r2SCAN meta-GGA run on monoclinic RbPd2P2 [C2/c] finished: cell volume (Z = 4) = 472.6 Å³
revPBE run on cubic Li3Hg [Fm-3m] finished: unit cell volume = 271.1 Å³, number of formula units Z = 4
r2SCAN+rVV10 run on trigonal Rb3ScNb2O8 [P-3m1] finished: cell volume V = 241.5 Å³, number of formula units Z = 1
GGA-PBEsol run on La2MnGa6 [Fm-3m] finished: unit cell volume = 700.5 Å³, number of formula units Z = 4
HSE06 hybrid DFT run on tetragonal ZnInGaP4H4 [I-4] finished: unit-cell volume = 394.2 Å³, number of atoms in the cell = 22, volume per atom = 17.92 Å³
GGA-PBEsol run on hexagonal Cd2Al [P-62m] finished: unit cell volume (9 atoms) = 182.4 Å³, volume per atom = 20.26 Å³
GGA-PBEsol run on CrMn2Ni [P4/mmm] (remark: doubtful) finished: unit-cell volume (4 atoms) = 45.36 Å³
GFN1-xTB (tight binding) run on monoclinic Nb2Se3 [P21/m] finished: unit cell volume = 181.4 Å³, number of formula units Z = 2
GGA-PBEsol run on orthorhombic SnSi3 [Pmma] finished: conventional cell volume = 183.6 Å³, number of atoms in the cell = 8, volume per atom = 22.95 Å³
MACE-MPA-0 (machine-learned potential) run on cubic MgAl2Se4 [Fd-3m] finished: conventional cell volume (Z = 8) = 1262 Å³
r2SCAN meta-GGA run on orthorhombic Rh4Pt [Immm] finished: volume of the unit cell = 140.4 Å³, number of atoms in the cell = 10
GGA-PBE run on trigonal InAlPBi [P3m1] finished: unit-cell volume = 116.9 Å³, number of atoms in the cell = 4
r2SCAN meta-GGA run on La2Ir4InAs3 [P-4m2] finished: cell volume V (Z = 1) = 193.1 Å³
MACE-MPA-0 (machine-learned potential) run on orthorhombic Ag2CuSn [Pmm2] finished: cell volume (Z = 2) = 142.9 Å³
GGA-PBEsol run on tetragonal GaAlPN [P-4m2] finished: volume of the conventional unit cell (Z = 2) = 120.5 Å³, volume per atom = 15.07 Å³
GGA-PBEsol run on trigonal B6P2AsSb3 [P3m1] finished: unit cell volume = 179.4 Å³, number of formula units Z = 1, volume per atom = 14.95 Å³